Calculated properties

Within HSE06 hybrid DFT, an O_P center in P10Si7Sr [P1, no. 1] (on the 1a site, fractional coordinates 0.55, 0.16, 0.91) is found to have a (+/0) donor level above the valence band of 1.34 eV and a (+/0) donor level below the conduction band of 0.02 eV. The 121Sb Mössbauer resonance in Au2BaSb2Y [P-3m1, no. 164] was studied in r2SCAN+rVV10, where its Sb Mössbauer isomer shift with respect to InSb equals 1.30 mm/s, its Sb quadrupole coupling constant equals 5.10 mm/s, its principal component of the electric field gradient at the antimony site equals -11.6 ×10²¹ V/m² and its Sb quadrupolar asymmetry parameter η_Q equals 0.00. hexagonal delafossite AgFeO2 was studied in r2SCAN+U, where its average electron effective mass equals 1.10 m_e. Within HSE06 hybrid DFT, AsPdS [P213, no. 198] is found to have a calculated bandgap of 0.0 eV. Within r2SCAN meta-GGA, BiCaO5V [P21/c, no. 14] is found to have an average QTAIM atomic volume of Ca of 12.4 Å3, an average QTAIM atomic volume of Bi of 21.6 Å3, an average QTAIM atomic volume of V of 7.7 Å3 and an average QTAIM atomic volume of O of 17.5 Å3. PtY [Cmcm, no. 63] was studied in r2SCAN meta-GGA, where its V/N equals 22 A^3/atom. Fddd TiGe2(010) on Fm-3m SrS(100) was studied in r2SCAN+rVV10, where its minimum distance across the interface d_min equals 2.57 Å and its dipole-induced potential shift at the interface equals 1.90 eV. ordered CaAg2Ga0.5Al1.5 [P-4m2, no. 115] was studied in r2SCAN meta-GGA, where its average net Bader charge per Ca atom equals 1.42 e, its average net Bader charge per Ag atom equals -1.43 e, its average net Bader charge per Ga atom equals -0.10 e and its average net Bader charge per Al atom equals 0.99 e. Within HSEsol, InBiTe2 [R-3m] is found to have a calculated bandgap of 0.0 eV. Within r2SCAN meta-GGA, Nb3Pt2Ru [Pmma, no. 51] is found to have a resistivity–mean free path product along the worst axis of 22.2 ×10⁻¹⁶ Ω m². Cs2PbCu2Cl6 [C2/m] was studied in r2SCAN+rVV10 shifted to the HSE06 gap, where its c-axis refractive index at 589 nm equals 1.90, its index of refraction along b at a wavelength of 589 nm equals 1.91 and its index of refraction for 589 nm light polarized perpendicular to the bc-plane equals 1.97. DyCr2Si2C [P4/mmm] was studied in DFT (PBEsol), where its heat of formation equals -0.5 eV atom⁻¹.